Computed values

crystal & symmetry & theory & result \\
\hline
Cs$_6$BiSbSe$_6$ & R3m, No. 160 & LDA & unit-cell volume (hexagonal axes, Z = 3) 1546 Å³ \\
cubic Rb$_2$TeI$_6$ & - & vdW-DF-cx & unit-cell volume (36 atoms) 1552 Å³; volume per atom 43.11 Å³ \\
LaMgB5O10 & P21/c & r2SCAN & unit-cell volume 635.8 Å³; number of formula units Z 4 \\
CdAgZn & P$\bar{6}$m2, No. 187 & vdW-DF3-opt2 & unit-cell volume (Z = 1) 52.39 Å³; volume per atom 17.46 Å³ \\
CaLa$_3$Ir & P$\bar{1}$, No. 2 & r2SCAN & unit-cell volume (Z = 2) 365.7 Å³ \\
MoSSe & R3m, No. 160 & MACE-MPA-0+D3(BJ) (machine-learned potential) & unit-cell volume (hexagonal axes) 340.6 Å³; number of atoms in the cell 18; volume per atom 18.92 Å³ \\
Ca$_2$AuAs & Fm$\bar{3}$m, No. 225 & r2SCAN & unit-cell volume 377.9 Å³; number of atoms in the cell 16; volume per atom 23.62 Å³ \\
TaNbN$_2$ & Imm2, No. 44 & PET-MAD-S 1.6 (machine-learned potential) & unit-cell volume 86.56 Å³; number of formula units Z 2 \\
LiMgGeSi$_2$N$_5$ & P2$_1$, No. 4 & r2SCAN & unit-cell volume 207.4 Å³; number of formula units Z 2 \\
Ta$_6$CAs$_5$ & Amm2, No. 38 & PET-MAD-S 1.6 (machine-learned potential) & unit-cell volume 409.4 Å³; number of formula units Z 2 \\
CaCuAl$_4$Ge$_2$ & R$\bar{3}$m, No. 166 & BEEF-vdW & unit-cell volume (hexagonal axes, 24 atoms) 476.1 Å³ \\
YSc3In3N7 & R3m & PBEsol & unit-cell volume (hexagonal axes, 42 atoms) 513.1 Å³ \\
Sr$_3$Co$_4$Al$_4$ & I$\bar{4}$3m, No. 217 & PBE & unit-cell volume 438.5 Å³; number of formula units Z 2; volume per atom 19.93 Å³ \\
AlBiO$_3$ & C2/m, No. 12 & MACE-MPA-0 (machine-learned potential) & unit-cell volume 253.5 Å³; number of formula units Z 4 \\
FeAl$_5$Cd & Ama2, No. 40 & optPBE-vdW & unit-cell volume (28 atoms) 455.0 Å³; volume per atom 16.25 Å³ \\
HgPt4S5 & I-4m2 & r2SCAN & unit-cell volume (20 atoms) 397.4 Å³; volume per atom 19.87 Å³ \\
tetragonal CsO$_2$ & - & HSEsol & unit-cell volume 136.7 Å³; number of atoms in the cell 6; volume per atom 22.79 Å³ \\
antifluorite Mg$_2$Ge & - & r2SCAN & unit-cell volume 258.0 Å³; number of atoms in the cell 12 \\
HfZrTi$_2$O$_8$ & P$\bar{4}$m2, No. 115 & PBE & unit-cell volume (12 atoms) 129.3 Å³ \\
SrCaTe2 & R-3m & r2SCAN & unit-cell volume (hexagonal axes) 421.6 Å³; number of atoms in the cell 12 \\
GaAl3O6 & R-3 & SevenNet-l3i5 (machine-learned potential) & unit-cell volume (hexagonal axes, 30 atoms) 289.8 Å³ \\
C15H13Cl2N3O5 & Cc & r²SCAN+rVV10 & unit-cell volume (Z = 4) 1525 Å³ \\
Mo$_2$WAl$_3$O$_{12}$ & C2/m, No. 12 & SevenNet-l3i5 (machine-learned potential) & unit-cell volume (Z = 2) 375.5 Å³ \\
BiPO$_4$ & Cmcm, No. 63 & PBEsol & unit-cell volume 320.1 Å³; number of formula units Z 4 \\